AgSn2Te3 (Immm) by DFT (LDA) -> volume of the unit cell (Z = 2) 330.6 Å³
tetragonal Fe₃Ir₄ (I4/mmm, tetragonal) by DFT-r2SCAN -> unit cell volume 187.3 Å³, number of formula units Z 2